First-principles data

Sc4Mg5Ni2 [P2/m]; DFT (r2SCAN); density of states at the Fermi level: 0.68 per eV per atom
CdAl4P4Se [R3m]; DFT (r2SCAN); mass per unit volume: 3.219 g/cc; average nearest-neighbor distance: 2.396 angstrom; unit-cell edge length a: 3.923 angstrom; unit-cell edge length c: 49.15 angstrom; average of the 4 shortest interatomic distances from the Al site: 2.387 angstrom
MnCoSn4 [I4/m]; DFT (r2SCAN); plasma energy ħω_p: 2.76 eV; root-mean-square Fermi velocity: 5.31 ×10⁵ m/s; ρ_0λ product: 37.7 ×10⁻¹⁶ Ω m²; minimum plasma frequency: 2.59 eV; highest plasma frequency ω_p in any direction: 3.08 eV; ρ_0λ along the best axis: 30.3 ×10⁻¹⁶ Ω m²
C12H14Cl2N2O8 [P-1]; r²SCAN+rVV10; bulk modulus B_0: 17 GPa
Zn2FeCr3O8 [R-3m], at a temperature of 600 K; r²SCAN+U; median phonon MFP for thermal transport: 94 nm; median phonon group velocity (heat-carrying modes): 3.8 km s⁻¹; median phonon lifetime (heat-carrying modes): 19 ps
Mg6RhAg3 [P2_1/m]; DFT (r2SCAN); V_zz(Rh): -1.06 ×10²¹ V/m²; Rh quadrupolar asymmetry parameter η_Q: 0.45
TiFeRuSi [F-43m], P on Si's site; r²SCAN with HSE06 band edges; transition level ε(+/0) measured from the VBM: 1.37 eV; transition level ε(+/0) measured down from the CBM: 0.00 eV
B8P5Sb3 [Pm]; DFT-PBEsol; min. optical phonon freq. at Γ (imag. as negative): 84.11 cm^-1